First-principles data

Nb$_{5}$S$_{4}$ (space group I4/m) by r²SCAN -> electrons per atom (filled shells, Nb 4d) 4.3, band centre from the Fermi level (filled shells, Nb 4d) -3.14 eV, electrons per atom (filled shells, S 3p) 4.3, band centre from the Fermi level (filled shells, S 3p) -5.70 eV
SrPd$_{3}$Sb (space group Imma) by r²SCAN -> mean Bader charge (Sr) 1.47 e, mean Bader charge (Pd) -0.51 e, mean Bader charge (Sb) 0.07 e
RhPt3Al4 (space group R3), Ir substituting for Pt, 1 in 12 by r²SCAN -> lattice constant a 6.865 Å, lattice constant c 8.412 Å, mean distance from the doped site to its 13 nearest neighbours 2.771 Å, change in volume per atom -0.207 %
ScFeGe (space group P-62m) by r²SCAN -> mean phonon frequency 188 cm-1, Debye temperature of the mean phonon frequency 361 K, widest phonon gap 19 cm-1, zero point energy 35.0 meV/atom, isochoric specific heat at 298 K 0.401 J/(g K)